{"formula": "ordered Cd0.25Zn0.5Hg0.25S0.75Se0.25", "sg": "P1", "xc": "r²SCAN", "remark": "doubtful: it includes the strain energy of another functional's geometry", "energy of mixing ΔE_mix (reference states: CdZn3S3Se and CdHg3S3Se, both in space group Cm) [meV/atom]": 10.70}